Calculated properties

Re6Co6Be (R-3m, rhombohedral) was studied in DFT (r2SCAN), where its dissimilarity of the filled cobalt d states to those of palladium equals 0.50 eV.